When ThSi2-type yttrium disilicide is calculated with isotropic Eliashberg theory in PBEsol, the superconducting temperature by isotropic Eliashberg theory is 4.7 K.

We ran isotropic Eliashberg theory in PBEsol on AlB2 [P6/mmm] and found that its superconducting temperature by isotropic Eliashberg theory is 1.4 K.